Simulation summary

Sr3Fe2MoO9 [C2/m] by r2SCAN+U -> cell volume V (Z = 4) 734.4 Å³, volume per atom 12.24 Å³
hexagonal MnOs6Ga [No. 187] by HISS -> conventional cell volume (8 atoms) 106.1 Å³, volume per atom 13.26 Å³
cubic Sr4Ga6O12S [No. 217] by r2SCAN -> unit cell volume (Z = 2) 860.8 Å³
cubic BaSrZn [No. 216] by MS-B86bl -> unit cell volume (12 atoms) 534.5 Å³
rhombohedral Cs4Y3NpSe8 [No. 166] by r2SCAN+rVV10 -> conventional cell volume (hexagonal axes) 1560 Å³, number of atoms in the cell 48
tetragonal Ta4VFe5 [No. 123] by PBEsol -> conventional cell volume (Z = 1) 134.1 Å³, volume per atom 13.41 Å³
tetragonal magnesium wolframate [No. 141] by PBEsol -> cell volume V 304.5 Å³, number of formula units Z 4, volume per atom 12.69 Å³
cubic GdMgPtPb [No. 216] by r2SCAN+rVV10 -> unit cell volume (Z = 4) 343.7 Å³, volume per atom 21.48 Å³